| crystal | space group | functional | remark | result |
|---|---|---|---|---|
| Cs₂Ag₂VS₄ | Ibam | r2SCAN+rVV10 | the magnetic order is undecided | total spin moment 1.00 μB/formula unit |
| BaMnGe | P4/nmm | TM | other calculations of this phase find no net moment | magnetic moment 3.72 μB/formula unit |
| CeRh₂In | I4/mmm | PBE | - | magnetic moment per formula unit 0.3 μB |
| Ag4IBr4Cl | Cm | r2SCAN+rVV10 | - | total magnetic moment 0.00 μB per formula unit |